DFT results

## vacancy-ordered double perovskite Cs2TeBr6 (Fm-3m), neutral Br vacancy, 36-atom cell
r2SCAN+D4 results
net spin moment of the cell: 1 μB
largest spin moment on one atom: 0.374 μB

## CsKCd2Sb2 (P-3m1), neutral Sb vacancy, 24-atom cell
revTPSS results
remark: doubtful
net spin moment of the cell: 0.397 μB
largest spin moment on one atom: 0.021 μB

## TiBr2I (Ama2), neutral Ti antisite on the I site, 32-atom cell
r2SCAN+D3(BJ) results
remark: doubtful
net spin moment of the cell: 5.356 μB

## Cs3KS2 (P-4m2), neutral Cs vacancy (site 1 of 3), 24-atom cell
DD-r2SCANH results
net spin moment of the cell: 1 μB
largest spin moment on one atom: 0.218 μB

## 2H-GaP, Te-on-Ga substitution, 1 in 18
HLE16 results
remark: doubtful
net spin moment of the cell: 1 μB

## alpha-Ga2O3 (R-3c), vanadium-on-Ga substitution, 1 in 16
r²SCAN results
net spin moment of the cell: 2 μB
largest spin moment on one atom: 1.626 μB

## RbK3Ag2Sb2 (Pm), neutral K vacancy (site 3 of 3), 32-atom cell
r²SCAN results
remark: doubtful: the moment doesn't fit the electron count, so bands are partly filled on this k-mesh
net spin moment of the cell: 0.759 μB
largest spin moment on one atom: 0.142 μB

## Ag2HgSiS4 (I-42m), Ga-on-Hg substitution, 1 in 4
r²SCAN results
remark: doubtful
net spin moment of the cell: 0.185 μB
largest spin moment on one atom: 0.049 μB

## NaICl2 (P63/mmc), Se substituting for I, 1 in 8
LDA results
net spin moment of the cell: 1.001 μB
largest spin moment on one atom: 0.459 μB

## B3 BeSe, Cr-on-Be substitution, 1 in 27
r²SCAN results
net spin moment of the cell: 4.001 μB
largest spin moment on one atom: 3.705 μB

## 3R β-CuCNS (R3m), Mo-on-Cu substitution, 1 in 8
HSE06 results
net spin moment of the cell: 1 μB
largest spin moment on one atom: 0.420 μB

## La2W3O12 (C2/c), Fe-on-W substitution (4-fold site), 1 in 6
PBEsol results
net spin moment of the cell: 2 μB
largest spin moment on one atom: 1.206 μB

## SrZnO2 (P3121), N substituting for O, 1 in 18
PBEsol results
net spin moment of the cell: 1 μB
largest spin moment on one atom: 0.539 μB

## I (C2), Se at a substitutional site (site 3 of 4), 1 in 24
LDA results
net spin moment of the cell: 1 μB
largest spin moment on one atom: 0.437 μB

## orthorhombic-II HfO2, Re-on-Hf substitution, 1 in 8
r2SCAN+D3(BJ)-ATM results
net spin moment of the cell: 3 μB

## MnAl3 (I4/mmm), Ga-on-Al substitution (site 1 of 2), 1 in 27
PBEsol results
net spin moment of the cell: 15.68 μB
largest spin moment on one atom: 1.855 μB

## tetragonal SrHfO3, Ta-on-Hf substitution, 25% Ta
r²SCAN results
remark: doubtful
net spin moment of the cell: 0.292 μB
largest spin moment on one atom: 0.113 μB

## SiO2 (C2/m), As substituting for O (site 8 of 8), 1 in 24
r²SCAN results
net spin moment of the cell: 1 μB
largest spin moment on one atom: 0.411 μB

## double perovskite Ca2OsInO6, neutral Ca antisite on the In site, 40-atom cell
BEEF-vdW results
remark: not the ground state
net spin moment of the cell: 11 μB
largest spin moment on one atom: 1.958 μB

## Sn2Ge9Si (P3m1), Ga-on-Ge substitution (site 7 of 9), 1 in 36
optB88-vdW results
remark: doubtful
net spin moment of the cell: 0.341 μB
largest spin moment on one atom: 0.022 μB

## B2 TiZn (Pm-3m), neutral Ti-on-Zn antisite, 32-atom cell
WC results
remark: doubtful: the moment doesn't fit the electron count, so bands are partly filled on this k-mesh
net spin moment of the cell: 2.801 μB
largest spin moment on one atom: 0.906 μB